DFT results

| Formula | Symmetry | System | Theory | Remark | Result |
|---|---|---|---|---|---|
| m-HfO2 | - | F-Nb pair (F_{i}–Nb_{Hf}) | HSE | Nb_Hf–F_i can rearrange into a lower defect | magnetic moment (q = +1) 1 μ_B; magnetic moment (q = 0) 0 μ_B; magnetic moment (q = -1) 1 μ_B; magnetic moment (q = -2) 2 μ_B |
| α-quartz O2Si | #154 | Mg-C pair (Mg_{Si}–C_{O}) | HSE | C_O–Mg_Si(-3) may not be converged | magnetic moment (q = -3) 1 μ_B |
| monoclinic O2Zr | - | F-Hf pair (F_{i}–Hf_{Zr}) | HSE | Hf_Zr–F_i(+1) can rearrange into a lower defect; Hf_Zr–F_i can rearrange into a lower defect | magnetic moment (q = +1) 2 μ_B |
| gallium arsenide (GaAs) | - | Mg-Cu pair (Mg_{Ga}–Cu_{Ga}) | HSE | another spin is within 0.1 eV | magnetic moment (q = -1) 2 μ_B |
| zinc blende Si0.5Ge0.5 | #216 | H-vacancy pair (H_{i}–V_{Si}), ordered alloy | HSE | - | magnetic moment (q = +1) 0 μ_B; magnetic moment (q = 0) 1 μ_B; magnetic moment (q = -2) 1 μ_B; magnetic moment (q = -3) 0 μ_B |
| α-Al2O3 | R-3c | Ge on Al's site next to Y on Al's site | HSE | - | magnetic moment (q = +1) 0 μ_B; magnetic moment (q = -1) 0 μ_B |
| zinc telluride (ZnTe) | - | zinc–tellurium divacancy (V_{Zn}–V_{Te}) | HSE | - | magnetic moment (q = 0) 0 μ_B; magnetic moment (q = -2) 0 μ_B |
| 4H-CSi | #186 | Ge-B pair (Ge_{Si}–B_{C}) | HSE | another spin is within 0.1 eV | magnetic moment (q = +1) 2 μ_B |
| gallium nitride (GaN) | - | Cd-Ca pair (Cd_{Ga}–Ca_{Ga}) | HSE | another spin is within 0.1 eV | magnetic moment (q = +1) 1 μ_B; magnetic moment (q = 0) 0 μ_B |
| C | Fd-3m | Ge on C's site next to P on C's site | HSE | - | magnetic moment (q = +1) 0 μ_B; magnetic moment (q = 0) 1 μ_B |
| c-In2O3 | - | O-Ti pair (O_{i}–Ti_{In}) | HSE | - | magnetic moment (q = +2) 1 μ_B; magnetic moment (q = +1) 0 μ_B; magnetic moment (q = -1) 0 μ_B |
| hexagonal GeO2 | - | substitutional B impurity at the Ge site (B_{Ge}) | HSE | the host may rearrange around B_Ge(+1) | magnetic moment (q = +1) 2 μ_B |